intermetallic TiWPtAl₃ (space group Amm2)
functional: PET-OMat-S (machine-learned potential)
unit cell volume: 183.8 Å³
number of atoms in the cell: 12

titanium aluminide (TiAl) (space group P6₃/mmc)
functional: r2SCAN
conventional cell volume: 66.33 Å³
number of formula units Z: 2